First-principles data

| crystal | space group | system | observed | theory | result |
|---|---|---|---|---|---|
| CsNa<sub>2</sub>Sb | Fm-3m | element: Na | - | PBEsol, harmonic, at constant volume | harmonic lattice specific heat at 298 K computed with the PBEsol functional 98.0 J/(mol K) |
| LaMgAu3In3 | Pmm2 | element: La | - | a learned potential, harmonic, on a structure that the potential relaxed and DFT didn't | upper-to-lower edge frequency ratio of the lowest phonon band gap (machine-learning potential, 1 if no gap) 1.19; ZPE (MLIP) 21.1 meV per atom; harmonic lattice entropy at 298 K from ML force field phonons 351.2 J/(mol K); centroid of the La partial VDOS from a machine-learned force field (MLFF) 76 cm⁻¹; MLIP-predicted per-axis RMS thermal displacement of La atoms at 298 K 0.107 Å |
| zinc-blende InSb | F-43m | - | linear thermal expansion coefficient 4.9 10⁻⁶/K (zincblende, 300 K), Grüneisen parameter 0.8, heat capacity 49.6 J/(mol K) (300 K, listed as cv), standard entropy 86.2 J/(mol K) (zincblende, 298 K) | PET-OMAD-S (machine-learned potential) | average linear CTE at 300 K 0.533 ×10⁻⁶ K⁻¹; heat-capacity-weighted average of the mode Grüneisen parameters at 300 K 0.064; isobaric heat capacity at 300 K 48.34 J/(mol K); entropy (298.15 K) 87.58 J/(mol K) |
| MgZrI<sub>4</sub> | P3m1 | - | - | PBEsol, harmonic | edge ratio ν<sub>high</sub>/ν<sub>low</sub> of the lowest-frequency vibrational band gap calculated with PBEsol (1 if no gap opens) 1.33; PBEsol zero-point energy 23.3 meV per atom; vibrational entropy at 298 K (PBEsol) 252.6 J/(mol K); harmonic lattice specific heat at 298 K computed with the PBEsol functional 144.0 J/(mol K) |
| hcp Hf | - | - | linear thermal expansion coefficient 6.12 10⁻⁶/K (298 K), Grüneisen parameter 0.98, heat capacity 25 J/(mol K) (273 to 373 K, mean over 0-100 C), standard entropy 10.41 cal/(mol K) (hexagonal, 298 K) | GGA-PBEsol | average linear CTE at 300 K 6.426 ×10⁻⁶ K⁻¹; heat-capacity-weighted average of the mode Grüneisen parameters at 300 K 1.149; isobaric heat capacity at 300 K 25.17 J/(mol K); entropy (298.15 K) 44.86 J/(mol K) |
| antifluorite Na<sub>2</sub>O | - | - | heat capacity 69.1 J/(mol K) (298 K), standard entropy 75.06 J/(mol K) (298.15 K) | GGA-PBEsol | average linear CTE at 300 K 26.48 ×10⁻⁶ K⁻¹; heat-capacity-weighted average of the mode Grüneisen parameters at 300 K 1.474; isobaric heat capacity at 300 K 69.18 J/(mol K); entropy (298.15 K) 74.85 J/(mol K) |
| LiReO<sub>4</sub> | Cmcm | element: Li | - | a learned potential, harmonic, on a structure that the potential relaxed and DFT didn't | upper-to-lower edge frequency ratio of the lowest phonon band gap (machine-learning potential, 1 if no gap) 1.06; ZPE (MLIP) 72.7 meV per atom; harmonic lattice entropy at 298 K from ML force field phonons 133.2 J/(mol K); centroid of the Li partial VDOS from a machine-learned force field (MLFF) 284 cm⁻¹; MLIP-predicted per-axis RMS thermal displacement of Li atoms at 298 K 0.145 Å |
| half-Heusler ZrRhBi | - | - | - | PBEsol, quasi-harmonic to first order, at constant pressure | heat capacity at constant pressure at 300 K by PBEsol 72.3 J/(mol K) |
| BaAg2S2 | P-3m1 | element: Ag | - | PBEsol, harmonic, at constant volume | harmonic lattice specific heat at 298 K computed with the PBEsol functional 119.5 J/(mol K) |
| HfSe<sub>2</sub> | P2<sub>1</sub>/c | - | - | GGA-PBEsol | lowest optical-branch frequency at the BZ center (negative for an imaginary mode) 53.86 cm⁻¹; average linear CTE at 300 K 7.423 ×10⁻⁶ K⁻¹; heat-capacity-weighted average of the mode Grüneisen parameters at 300 K 0.617; isobaric heat capacity at 300 K 72.00 J/(mol K); entropy (298.15 K) 113.37 J/(mol K) |
| Rb<sub>3</sub>CuC<sub>4</sub> | R-3m | - | - | r²SCAN, harmonic | edge wavenumber ratio ν<sub>high</sub>/ν<sub>low</sub> for the first gap in the r2SCAN lattice vibration spectrum (1 in the absence of a gap) 1.26; ZPVE (r²SCAN) 59.3 meV per atom; r2SCAN vibrational entropy at 298 K 288.8 J/(mol K) |
| β′-CdAg | - | - | linear thermal expansion coefficient 20 10⁻⁶/K (293 K), standard entropy 98.3 J/(mol K) (298 K) | GGA-PBEsol | average linear CTE at 300 K 21.32 ×10⁻⁶ K⁻¹; heat-capacity-weighted average of the mode Grüneisen parameters at 300 K 2.836; isobaric heat capacity at 300 K 51.84 J/(mol K); entropy (298.15 K) 93.60 J/(mol K) |
| TbNiAl | P-62m | - | - | PBEsol, quasi-harmonic to first order, at constant pressure, with the electrons' part, if any | heat capacity at constant pressure at 300 K by PBEsol 73.2 J/(mol K) |
| wurtzite InN | - | P = 1.5 GPa | InN (hexagonal, P63mc) at ambient pressure: standard entropy 43.5 J/(mol K) (298 K) | GGA-PBEsol | entropy (298.15 K) 45.68 J/(mol K) |
| RuCu | P-6m2 | - | - | GGA-PBEsol | lowest optical-branch frequency at the BZ center (negative for an imaginary mode) 126.0 cm⁻¹; average linear CTE at 300 K 10.31 ×10⁻⁶ K⁻¹; linear thermal expansion coefficient perpendicular to the c axis at 300 K 7.068 ×10⁻⁶ K⁻¹; linear expansion coefficient α<sub>∥c</sub> at 300 K 16.80 ×10⁻⁶ K⁻¹; heat-capacity-weighted average of the mode Grüneisen parameters at 300 K 2.327; isobaric heat capacity at 300 K 49.96 J/(mol K) |
| NdAlGe | I4<sub>1</sub>md | - | - | PBEsol, harmonic, at constant volume | harmonic lattice specific heat at 298 K computed with the PBEsol functional 69.0 J/(mol K) |
| C15 LaPt<sub>2</sub> | Fd-3m | - | Sommerfeld coefficient 1.17 mJ/(mol K²) (low-temperature heat capacity) | PBEsol with the coupling to phonons, with spin-orbit coupling | Sommerfeld constant γ calculated with spin-orbit interaction 3.07 mJ/(mol K²) |
| TiCoSb | F-43m | element: Sb, at: X | - | a learned potential, harmonic, on a structure that the potential relaxed and DFT didn't | upper-to-lower edge frequency ratio of the lowest phonon band gap (machine-learning potential, 1 if no gap) 1.14; ZPE (MLIP) 39.2 meV per atom; harmonic lattice entropy at 298 K from ML force field phonons 81.9 J/(mol K); wavenumber of the lowest phonon branch at q = X (ML potential, < 0 if imaginary) 115 cm⁻¹; centroid of the Sb partial VDOS from a machine-learned force field (MLFF) 163 cm⁻¹; MLIP-predicted per-axis RMS thermal displacement of Sb atoms at 298 K 0.061 Å |
| CaHgCd | P-62m | - | - | PET-OMAD, quasi-harmonic to first order, at constant pressure, on a structure that the potential relaxed and DFT didn't | C<sub>p</sub> at 300 K (MLIP) 77.1 J/(mol K) |
| Ta<sub>2</sub>ZrC<sub>3</sub> | I4/mmm | - | - | GGA-PBEsol | lowest optical-branch frequency at the BZ center (negative for an imaginary mode) 137.9 cm⁻¹; average linear CTE at 300 K 5.879 ×10⁻⁶ K⁻¹; heat-capacity-weighted average of the mode Grüneisen parameters at 300 K 2.001; isobaric heat capacity at 300 K 113.16 J/(mol K); entropy (298.15 K) 120.42 J/(mol K) |
| half-Heusler LiMgSb | - | element: Sb | - | PBEsol, harmonic | edge ratio ν<sub>high</sub>/ν<sub>low</sub> of the lowest-frequency vibrational band gap calculated with PBEsol (1 if no gap opens) 1.54; PBEsol zero-point energy 35.9 meV per atom; vibrational entropy at 298 K (PBEsol) 93.9 J/(mol K); PBEsol antimony phonon band center 101 cm⁻¹; average force constant of the Sb atoms from DFT-PBEsol 93 N/m; PBEsol rms displacement of Sb along one axis at 0 K 0.041 Å |
| NaOH | Pbcm | - | NaOH (Cmcm): heat capacity 59.54 J/(mol K) (298 K) | r²SCAN+rVV10, quasi-harmonic to first order, at constant pressure | r2SCAN-calculated heat capacity Cp at 300 K 55.2 J/(mol K) |
| Gd<sub>2</sub>CuCoO<sub>6</sub> | R-3 | - | - | PBEsol, harmonic | edge ratio ν<sub>high</sub>/ν<sub>low</sub> of the lowest-frequency vibrational band gap calculated with PBEsol (1 if no gap opens) 1.11; PBEsol zero-point energy 56.7 meV per atom; vibrational entropy at 298 K (PBEsol) 237 J/(mol K) |
| ordered Ga<sub>0.5</sub>Al<sub>0.5</sub>Sb | I-42d | - | - | PET-OMAD-S (machine-learned potential) | lowest optical-branch frequency at the BZ center (negative for an imaginary mode) 59.57 cm⁻¹; average linear CTE at 300 K 5.615 ×10⁻⁶ K⁻¹; heat-capacity-weighted average of the mode Grüneisen parameters at 300 K 0.606; isobaric heat capacity at 300 K 46.74 J/(mol K); entropy (298.15 K) 72.32 J/(mol K) |